Simulation summary

formula; symmetry; theory; result
Sn2CSi5; Cmm2, No. 35; PBEsol; "unit cell volume 323.2 Å³; number of atoms in the cell 16"
Ag3Bi; P-6m2, No. 187; LDA; "unit cell volume (4 atoms) 78.54 Å³; volume per atom 19.64 Å³"
antiperovskite Ti3InC; -; PET-OMAD-S (machine-learned potential); "conventional cell volume 74.04 Å³; number of atoms in the cell 5; volume per atom 14.81 Å³"
3C-SiC; F-43m, No. 216; PBE; volume of the conventional unit cell (Z = 4) 83.97 Å³
Ca2MgAu4Ga3; P-4m2, No. 115; r2SCAN; volume of the unit cell (10 atoms) 207.2 Å³
LiFe2SiP; I4mm; vdW-DF2; "unit cell volume 140.6 Å³; number of formula units Z 2"
Pd5Zn6; C2/m, No. 12; r2SCAN; "cell volume (Z = 2) 323.0 Å³; volume per atom 14.68 Å³"
Co3Pd; P63/mmc, No. 194; r2SCAN; "unit cell volume 95.12 Å³; number of formula units Z 2; volume per atom 11.89 Å³"
delafossite AgAlO2; R-3m, No. 166; PET-OMat-S (machine-learned potential); cell volume (hexagonal axes, Z = 3) 136.3 Å³
Na2BaSiSe4; I-42m; WC; "cell volume V 443.5 Å³; number of atoms in the cell 16"
Ca2Sb; I4/mmm, No. 139; LDA; "volume of the conventional unit cell 350.8 Å³; number of atoms in the cell 12"
CaCoMnGe2; I-4m2, No. 119; PET-OMat-S (machine-learned potential); "volume of the unit cell 170.7 Å³; number of atoms in the cell 10"
hP12-WB2; P63/mmc, No. 194; r2SCAN; "cell volume V 109.6 Å³; number of formula units Z 4"
Lu3BiO3; C2/m, No. 12; HSE06; "cell volume V 498.4 Å³; number of formula units Z 4; volume per atom 17.80 Å³"
CsCuCo2Cl8; R-3, No. 148; r2SCAN+U+rVV10; "cell volume V (hexagonal axes) 883.1 Å³; number of atoms in the cell 36"
KGa2F6; F-43m, No. 216; r2SCAN; "cell volume (36 atoms) 514.4 Å³; volume per atom 14.29 Å³"
Ta3Nb3PN5; C2; PBEsol; unit cell volume (24 atoms) 276.1 Å³
ZrGa8; I4/mmm, No. 139; PBE; "volume of the conventional unit cell (18 atoms) 329.2 Å³; volume per atom 18.29 Å³"
EuAg4C4; P42/n; PBE+U; "cell volume V (Z = 2) 312.5 Å³; volume per atom 17.36 Å³"
Ga2S3; R-3c, No. 167; PBEsol; "conventional cell volume (hexagonal axes) 538.6 Å³; number of formula units Z 6"
ZrGa2; Cmcm, No. 63; PBEsol; "volume of the conventional unit cell 214.4 Å³; number of formula units Z 4; volume per atom 17.87 Å³"
SnV3C2Ge2; Pmm2; SOGGA; cell volume V (8 atoms) 132.7 Å³
Cd3TeS2; Cc, No. 9; r2SCAN+rVV10; conventional cell volume (Z = 4) 669.1 Å³
YTaO4; P21/c; PBE; cell volume V (Z = 4) 305.9 Å³
Rb2CdPbTe4; I-42m, No. 121; PET-OMat-S (machine-learned potential); "unit cell volume 626.5 Å³; number of formula units Z 2; volume per atom 39.15 Å³"
HfMoFe; Imma, No. 74; PBEsol; unit cell volume (Z = 4) 183.7 Å³
HgMg3SeTe3; P3m1, No. 156; r2SCAN; "cell volume V 258.2 Å³; number of atoms in the cell 8"
BeB2O4; I-42d, No. 122; r2SCAN; "volume of the conventional unit cell 183.4 Å³; number of formula units Z 4"
CsGaMo2O8; P-3, No. 147; r2SCAN; "unit cell volume (12 atoms) 214.8 Å³; volume per atom 17.90 Å³"
W3PtS6Se2; P3m1, No. 156; r2SCAN+rVV10; "unit-cell volume 231.0 Å³; number of atoms in the cell 12"
GaAl2B3As6; P3m1, No. 156; MACE-MPA-0 (machine-learned potential); "volume of the conventional unit cell 222.9 Å³; number of formula units Z 1; volume per atom 18.57 Å³"
Li2InPTe; P4/mmm; PET-OMat-S (machine-learned potential); volume of the unit cell (Z = 1) 109.8 Å³